According to r²SCANh, TlPbI3 in Cmcm has a volume of the unit cell (20 atoms) of 845.2 Å³.

According to DFT-r2SCAN, ScAuSnS4 in Imma has a volume of the unit cell of 614.7 Å³, a number of formula units Z of 4 and a volume per atom of 21.95 Å³.

At the DFT-r2SCAN level, defect chalcopyrite ZnIn2Te4 shows a volume of the unit cell of 480.6 Å³ and a number of formula units Z of 2.

At the DFT-PBEsol level, cubic PbZrO3 shows a volume of the unit cell of 70.69 Å³ and a number of formula units Z of 1.

According to DFT-r2SCAN, CaSe in R-3m has a volume of the unit cell (hexagonal axes) of 792.3 Å³, a number of atoms in the cell of 30 and a volume per atom of 26.41 Å³.

According to vdW-DF2, Zr2CB in P4mm has a volume of the unit cell of 174.7 Å³ and a number of atoms in the cell of 12.

At the optB88-vdW level, rock-salt ZrN shows a volume of the unit cell of 97.15 Å³ and a number of atoms in the cell of 8.

At the PET-MAD-S 1.6 (machine-learned potential) level, ScSiGeTaO8 in I-4m2 shows a volume of the unit cell of 259.2 Å³, a number of atoms in the cell of 24 and a volume per atom of 10.80 Å³.

According to PET-MAD-S 1.6+D3(BJ) (machine-learned potential), BiSbSeTe2 in C2/m has a volume of the unit cell (20 atoms) of 634.5 Å³.

At the DFT-PBEsol level, Li3ScAs2 in P-3m1 shows a volume of the unit cell of 93.23 Å³ and a number of atoms in the cell of 6.

According to DFT-PBE, Cd2SeS in R3m has a volume of the unit cell (hexagonal axes) of 334.9 Å³ and a number of formula units Z of 3.

According to PBE+D3(BJ), InGaSSe in Cm has a volume of the unit cell of 185.6 Å³ and a number of formula units Z of 2.